Calculated properties

[DD-RSH-CAM] NbK3Se4 (space group #62), As_Se defect, site 4c at 0.48 0.25 0.08 (remark: further charges may be stable): (0/1−) charge transition level above the VBM = 1.73 eV, (0/1−) charge transition level below the CBM = 1.86 eV
[DFT (r2SCAN)] ordered Mg0.25Zn0.75Se (space group #215), small hole polaron (remark: no self-trapped carrier was found): self-trapping energy E_ST = 0.00 eV
[DFT (r2SCAN)] Ga3RuCa2 (space group #194): reflectivity for light of wavelength 450 nm = 56 %, reflectivity for light of wavelength 550 nm = 53 %, reflectivity for light of wavelength 633 nm = 53 %, reflectivity for light of wavelength 650 nm = 53 %
[DFT (r2SCAN)] BiYSr2O6 (space group #225): number of electrons in occupied 4d states per Y atom = 1.4, band center ε_4d − E_VBM of occupied Y states = -2.35 eV, number of electrons in occupied 6s states per Bi atom = 0.9, band center ε_6s − E_VBM of occupied Bi states = -8.13 eV, number of electrons in occupied 6p states per Bi atom = 1.1, band center ε_6p − E_VBM of occupied Bi states = -3.73 eV
[DFT (r2SCAN)] IrO2 (space group Pa-3): vibrational Helmholtz energy A_vib at 50 K = 81 meV atom⁻¹, vibrational Helmholtz energy A_vib at 100 K = 80 meV atom⁻¹, vibrational Helmholtz energy A_vib at 200 K = 74 meV atom⁻¹, vibrational Helmholtz energy A_vib at 298 K = 62 meV atom⁻¹, vibrational Helmholtz energy A_vib at 600 K = -9 meV atom⁻¹, vibrational Helmholtz energy A_vib at 1000 K = -155 meV atom⁻¹
[r2SCAN+U] Fe3LiCs2F12 (space group #166): shortest Fe–F distance = 1.87 angstrom, shortest Li–F distance = 2.03 angstrom, shortest Cs–F distance = 3.11 angstrom
[DFT (r2SCAN)] PrPd2O4 (space group I41/a): electronic DOS at the Fermi energy = 0.55 per eV per atom
[a dielectric-dependent hybrid + spin-orbit coupling] β-AlGa0.75In0.25O3/β-Al0.25In0.25Ga1.5O3 grown on β-Ga2O3(010): conduction band lineup (β-Al0.25In0.25Ga1.5O3 measured from β-AlGa0.75In0.25O3) = -0.622 eV, calculated bandgap of β-AlGa0.75In0.25O3 = 5.733 eV, calculated bandgap of β-Al0.25In0.25Ga1.5O3 = 5.016 eV